Compound, Symmetry, System, Theory, Seebeck coefficient at 600 K and a carrier concentration of 1e+18 cm⁻³ [uV/K], Seebeck coefficient at 600 K and a carrier concentration of 1e+19 cm⁻³ [uV/K], Seebeck coefficient at 600 K and a carrier concentration of 1e+20 cm⁻³ [uV/K], Seebeck coefficient at 600 K and a carrier concentration of 1e+21 cm⁻³ [uV/K]
MoO2Cl2·H2O, "Pmn2_1, No. 31", hole transport, HSE06 + spin-orbit coupling, 845, 647, 449, 252